Computed values

Formula & Space group & Case & Theory & Remark & Result \\
\hline
rock-salt SrTe & Fm-3m & at 0.5 GPa & GGA-PBEsol & - & harmonic mean of the directional hole effective masses 0.326 m₀; shear modulus (VRH average) 22.64 GPa; E_VRH 56.71 GPa; second-order elastic constant C11 93.04 GPa; second-order elastic constant C12 10.80 GPa \\
cristobalite-type BPO4 & - & - & PBE+D3(BJ) & doubtful & harmonic mean of the directional hole effective masses 3.767 m₀ \\